Calculated properties

Al4S4TeSe (Imm2); DFT (PBEsol) (remark: without LO-TO splitting); highest phonon wavenumber at q = 0 (without LO–TO splitting) 488 cm^-1
Cs₂Pu(PO₄)₂ (P3̄m1, No. 164); r2SCAN meta-GGA; in-plane electron effective mass m*ab 16 m₀
CrFe₅Pd (R3m, No. 160); DFT (PBEsol); ΔEf 0.17 eV per atom
AlGeO3 (P-31m); G0W0@r²SCAN; bandgap calculated with G0W0 6.34 eV
Hf₆Co₈Be₁₅ (Fm3̄m, No. 225); r2SCAN meta-GGA; net spin moment 0.15 Bohr magnetons per atom
La₇PCl₁₂ (R3̄, No. 148); r²SCAN+rVV10; electron effective mass 1.20 m₀
NiAu2GaO6 (C2/c), at 300 K; r²SCAN+U; lattice thermal conductivity 12 W/(m·K); lattice thermal conductivity κl in the absence of isotopic disorder 12 W/(m·K); κph with boundary scattering for 100 nm grains 6.8 W/(m·K); phonon thermal diffusivity 4.5 mm²/s; CV per unit volume 2.76 MJ/(m³ K); anharmonic phonon line width in % of frequency (heat-capacity-weighted average) 1.5
AgCuO2 (Pmmm); r2SCAN meta-GGA; second-order elastic constant C55 6.9 GPa
In₃Ga₂Sb₅ (C2, No. 5); SevenNet-l3i5 (machine-learned potential); Debye temperature derived from elastic moduli 168.9 K
Na₅ReN₄ (Pmmn, No. 59); r2SCAN meta-GGA; density of states effective mass for electrons 1.4 m₀; effective density of states in the conduction band at 300 K 4.3e+19 cm⁻³; energy separation between the two lowest conduction bands 0.43 eV; hole mass 3.1 m₀; hole density-of-states effective mass 2.9 m₀; valence band effective density of states Nv at 300 K 1.3e+20 cm⁻³
Cs₂ZrO₃ (cesium zirconate) (Cmcm, No. 63); r2SCAN meta-GGA; band center of the strongest IR absorption 356 cm^-1; intensity of the strongest IR band 1473 km/mol; total infrared intensity 3656 km/mol; highest LO frequency of the IR-active modes 725 cm^-1
CaPd₃Bi₂ (C2/m, No. 12); r2SCAN meta-GGA (remark: metallic, and in good metals electrons carry most of the heat); K/μ 5.76; longitudinal elastic wave velocity (vl) 3.05 km s⁻¹; transverse sound velocity 1.15 km s⁻¹; mean sound velocity vm 1.30 km s⁻¹; θD 138 K; minimum lattice thermal conductivity 0.38 W/(m·K)